Computed values

r²SCAN + spin-orbit coupling run on cesium gold selenide (CsAu3Se2) [P-3m1], mobile holes (h⁺) finished: Seebeck coefficient at 900 K (doping 1e+18 per cm³) = 647 μV/K, Seebeck coefficient at 900 K (doping 1e+19 per cm³) = 449 μV/K, Seebeck coefficient at 900 K (doping 1e+20 per cm³) = 259 μV/K, Seebeck coefficient at 900 K (doping 1e+21 per cm³) = 103 μV/K
r²SCAN + spin-orbit coupling run on Ag3(NO3)2(N3) [Cmc21], mobile holes (h⁺) finished: Seebeck coefficient at 900 K (doping 1e+18 per cm³) = 787 μV/K, Seebeck coefficient at 900 K (doping 1e+19 per cm³) = 589 μV/K, Seebeck coefficient at 900 K (doping 1e+20 per cm³) = 390 μV/K, Seebeck coefficient at 900 K (doping 1e+21 per cm³) = 189 μV/K
HSE06 + spin-orbit coupling run on Cd3Te2Se [Cc], holes finished: Seebeck coefficient at 900 K (doping 1e+18 per cm³) = 634 μV/K, Seebeck coefficient at 900 K (doping 1e+19 per cm³) = 437 μV/K, Seebeck coefficient at 900 K (doping 1e+20 per cm³) = 246 μV/K, Seebeck coefficient at 900 K (doping 1e+21 per cm³) = 90 μV/K
r²SCAN + spin-orbit coupling run on Li3AlH6 [R-3], holes finished: Seebeck coefficient at 900 K (doping 1e+18 per cm³) = 791 μV/K, Seebeck coefficient at 900 K (doping 1e+19 per cm³) = 592 μV/K, Seebeck coefficient at 900 K (doping 1e+20 per cm³) = 394 μV/K, Seebeck coefficient at 900 K (doping 1e+21 per cm³) = 200 μV/K
HSE06 run on half-Heusler ErNiSb, mobile holes (h⁺) finished: Seebeck coefficient at 900 K (doping 1e+18 per cm³) = 71 μV/K, Seebeck coefficient at 900 K (doping 1e+19 per cm³) = 174 μV/K, Seebeck coefficient at 900 K (doping 1e+20 per cm³) = 196 μV/K, Seebeck coefficient at 900 K (doping 1e+21 per cm³) = 69 μV/K
HSE06 + spin-orbit coupling run on SrPtGeO5 [C2/c], mobile holes (h⁺) finished: Seebeck coefficient at 900 K (doping 1e+18 per cm³) = 794 μV/K, Seebeck coefficient at 900 K (doping 1e+19 per cm³) = 595 μV/K, Seebeck coefficient at 900 K (doping 1e+20 per cm³) = 396 μV/K, Seebeck coefficient at 900 K (doping 1e+21 per cm³) = 193 μV/K
r²SCAN + spin-orbit coupling run on scandium aluminum carbide (ScAl3C3) [P63/mmc], mobile holes (h⁺) (remark: The undoped crystal's own electrons and holes change the coefficient by 10 μV/K or more up to 10¹⁹ per cm³ at 600 K and up to 10²⁰ at 900 K, and the second set's often at heavier doping and lower temperature too. Those values, of which some even have their sign reversed, hang on the gap, and on giving electrons and holes the same relaxation time. r2SCAN usually makes a gap too narrow. HSE06 gives these bands a gap of 0.74 eV) finished: Seebeck coefficient at 900 K (doping 1e+20 per cm³) = 165 μV/K
r²SCAN + spin-orbit coupling run on Rb2PtI6 [Fm-3m], holes (remark: The undoped crystal's own electrons and holes change the coefficient by 10 μV/K or more up to 10¹⁹ per cm³ at 600 K and up to 10²⁰ at 900 K, and the second set's often at heavier doping and lower temperature too. Those values, of which some even have their sign reversed, hang on the gap, and on giving electrons and holes the same relaxation time. r2SCAN usually makes a gap too narrow. HSE06 gives these bands a gap of 0.91 eV) finished: Seebeck coefficient at 900 K (doping 1e+18 per cm³) = -159 μV/K, Seebeck coefficient at 900 K (doping 1e+19 per cm³) = -81 μV/K, Seebeck coefficient at 900 K (doping 1e+20 per cm³) = 279 μV/K, Seebeck coefficient at 900 K (doping 1e+21 per cm³) = 161 μV/K
HSE06 + spin-orbit coupling run on calcium zirconium oxide (CaZr4O9) [C2/m], mobile holes (h⁺) finished: Seebeck coefficient at 900 K (doping 1e+18 per cm³) = 805 μV/K, Seebeck coefficient at 900 K (doping 1e+19 per cm³) = 607 μV/K, Seebeck coefficient at 900 K (doping 1e+20 per cm³) = 410 μV/K, Seebeck coefficient at 900 K (doping 1e+21 per cm³) = 228 μV/K
HSE06 + spin-orbit coupling run on calcium tin selenide (CaSn4Se5) [Immm], negative charge carriers (e⁻) finished: Seebeck coefficient at 900 K (doping 1e+18 per cm³) = 31 μV/K, Seebeck coefficient at 900 K (doping 1e+19 per cm³) = -130 μV/K, Seebeck coefficient at 900 K (doping 1e+20 per cm³) = -196 μV/K, Seebeck coefficient at 900 K (doping 1e+21 per cm³) = -84 μV/K
r²SCAN + spin-orbit coupling run on potassium beryllium arsenide (K4BeAs2) [R-3m], mobile holes (h⁺) (remark: The undoped crystal's own electrons and holes change the coefficient by 10 μV/K or more up to 10¹⁸ per cm³ at 900 K, and the second set's often at heavier doping and lower temperature too. Those values hang on the gap, and on giving electrons and holes the same relaxation time. r2SCAN usually makes a gap too narrow. HSE06 gives these bands a gap of 1.55 eV; The holes are so heavy that they may hop rather than move in bands, which the calculation assumes) finished: Seebeck coefficient at 900 K (doping 1e+18 per cm³) = 733 μV/K, Seebeck coefficient at 900 K (doping 1e+19 per cm³) = 624 μV/K, Seebeck coefficient at 900 K (doping 1e+20 per cm³) = 426 μV/K, Seebeck coefficient at 900 K (doping 1e+21 per cm³) = 224 μV/K
HSE06 + spin-orbit coupling run on Te2SeO7 [Pmn21], negative charge carriers (e⁻) finished: Seebeck coefficient at 900 K (doping 1e+18 per cm³) = -771 μV/K, Seebeck coefficient at 900 K (doping 1e+19 per cm³) = -572 μV/K, Seebeck coefficient at 900 K (doping 1e+20 per cm³) = -374 μV/K, Seebeck coefficient at 900 K (doping 1e+21 per cm³) = -178 μV/K
r²SCAN + spin-orbit coupling run on ordered Hf0.5Zr0.5O2 [I41/a], mobile holes (h⁺) finished: Seebeck coefficient at 900 K (doping 1e+18 per cm³) = 905 μV/K, Seebeck coefficient at 900 K (doping 1e+19 per cm³) = 706 μV/K, Seebeck coefficient at 900 K (doping 1e+20 per cm³) = 508 μV/K, Seebeck coefficient at 900 K (doping 1e+21 per cm³) = 311 μV/K
HSE06 + spin-orbit coupling run on La2B4O9 [P-1], mobile holes (h⁺) (remark: The holes are so heavy that they may hop rather than move in bands, which the calculation assumes) finished: Seebeck coefficient at 900 K (doping 1e+18 per cm³) = 830 μV/K, Seebeck coefficient at 900 K (doping 1e+19 per cm³) = 631 μV/K, Seebeck coefficient at 900 K (doping 1e+20 per cm³) = 433 μV/K, Seebeck coefficient at 900 K (doping 1e+21 per cm³) = 237 μV/K
r²SCAN + spin-orbit coupling run on silver zinc gallium sulfide (AgZn2GaS4) [I-42m], negative charge carriers (e⁻) finished: Seebeck coefficient at 900 K (doping 1e+18 per cm³) = -429 μV/K, Seebeck coefficient at 900 K (doping 1e+19 per cm³) = -238 μV/K, Seebeck coefficient at 900 K (doping 1e+20 per cm³) = -88 μV/K
HSE06 + spin-orbit coupling run on bismuth aluminum oxide (BiAlO3) [Pmc21], mobile holes (h⁺) finished: Seebeck coefficient at 900 K (doping 1e+18 per cm³) = 647 μV/K, Seebeck coefficient at 900 K (doping 1e+19 per cm³) = 450 μV/K, Seebeck coefficient at 900 K (doping 1e+20 per cm³) = 267 μV/K, Seebeck coefficient at 900 K (doping 1e+21 per cm³) = 147 μV/K
r²SCAN+U + spin-orbit coupling run on BaNiF6 [R-3m], electrons finished: Seebeck coefficient at 900 K (doping 1e+18 per cm³) = -882 μV/K, Seebeck coefficient at 900 K (doping 1e+19 per cm³) = -683 μV/K, Seebeck coefficient at 900 K (doping 1e+20 per cm³) = -485 μV/K, Seebeck coefficient at 900 K (doping 1e+21 per cm³) = -285 μV/K
r²SCAN + spin-orbit coupling run on silver gold sulfide (AgAuS) [P21/m], mobile holes (h⁺) (remark: The undoped crystal's own electrons and holes change the coefficient by 10 μV/K or more up to 10¹⁸ per cm³ at 600 K and up to 10¹⁹ at 900 K, and the second set's often at heavier doping and lower temperature too. Those values, of which some even have their sign reversed, hang on the gap, and on giving electrons and holes the same relaxation time. r2SCAN usually makes a gap too narrow. HSE06 gives these bands a gap of 0.75 eV) finished: Seebeck coefficient at 900 K (doping 1e+18 per cm³) = -57 μV/K, Seebeck coefficient at 900 K (doping 1e+19 per cm³) = 248 μV/K, Seebeck coefficient at 900 K (doping 1e+20 per cm³) = 226 μV/K, Seebeck coefficient at 900 K (doping 1e+21 per cm³) = 97 μV/K
HSE06 + spin-orbit coupling run on lead titanium oxide (PbTi2O6) [C2/m], negative charge carriers (e⁻) finished: Seebeck coefficient at 900 K (doping 1e+18 per cm³) = -632 μV/K, Seebeck coefficient at 900 K (doping 1e+19 per cm³) = -435 μV/K, Seebeck coefficient at 900 K (doping 1e+20 per cm³) = -248 μV/K, Seebeck coefficient at 900 K (doping 1e+21 per cm³) = -95 μV/K
r²SCAN + spin-orbit coupling run on RuAsTe [P21/c], mobile holes (h⁺) (remark: The undoped crystal's own electrons and holes change the coefficient by 10 μV/K or more up to 10¹⁹ per cm³ at 900 K, and the second set's often at heavier doping and lower temperature too. Those values hang on the gap, and on giving electrons and holes the same relaxation time. r2SCAN usually makes a gap too narrow. HSE06 gives these bands a gap of 1.60 eV) finished: Seebeck coefficient at 900 K (doping 1e+18 per cm³) = 312 μV/K, Seebeck coefficient at 900 K (doping 1e+19 per cm³) = 585 μV/K, Seebeck coefficient at 900 K (doping 1e+20 per cm³) = 397 μV/K, Seebeck coefficient at 900 K (doping 1e+21 per cm³) = 207 μV/K
HSE06 + spin-orbit coupling run on ordered In0.25Al0.75As [P-43m], mobile holes (h⁺) finished: Seebeck coefficient at 900 K (doping 1e+18 per cm³) = 679 μV/K, Seebeck coefficient at 900 K (doping 1e+19 per cm³) = 481 μV/K, Seebeck coefficient at 900 K (doping 1e+20 per cm³) = 289 μV/K, Seebeck coefficient at 900 K (doping 1e+21 per cm³) = 132 μV/K
HSE06 + spin-orbit coupling run on yttrium silver bismuth sulfide (Y4AgBiS8) [R3m], mobile holes (h⁺) finished: Seebeck coefficient at 900 K (doping 1e+18 per cm³) = 679 μV/K, Seebeck coefficient at 900 K (doping 1e+19 per cm³) = 481 μV/K, Seebeck coefficient at 900 K (doping 1e+20 per cm³) = 283 μV/K, Seebeck coefficient at 900 K (doping 1e+21 per cm³) = 91 μV/K
r²SCAN + spin-orbit coupling run on magnesium silicide (Mg2Si) [Fm-3m], mobile holes (h⁺) (remark: The undoped crystal's own electrons and holes change the coefficient by 10 μV/K or more up to 10¹⁹ per cm³ at 600 K and up to 10¹⁹ at 900 K, and the second set's often at heavier doping and lower temperature too. Those values, of which some even have their sign reversed, hang on the gap, and on giving electrons and holes the same relaxation time. r2SCAN usually makes a gap too narrow. HSE06 gives these bands a gap of 0.55 eV) finished: Seebeck coefficient at 900 K (doping 1e+18 per cm³) = -2 μV/K, Seebeck coefficient at 900 K (doping 1e+19 per cm³) = 169 μV/K, Seebeck coefficient at 900 K (doping 1e+20 per cm³) = 295 μV/K, Seebeck coefficient at 900 K (doping 1e+21 per cm³) = 127 μV/K
r²SCAN + spin-orbit coupling run on Y2MgF8 [C2/m], holes (remark: The holes are so heavy that they may hop rather than move in bands, which the calculation assumes) finished: Seebeck coefficient at 900 K (doping 1e+18 per cm³) = 875 μV/K, Seebeck coefficient at 900 K (doping 1e+19 per cm³) = 677 μV/K, Seebeck coefficient at 900 K (doping 1e+20 per cm³) = 478 μV/K, Seebeck coefficient at 900 K (doping 1e+21 per cm³) = 279 μV/K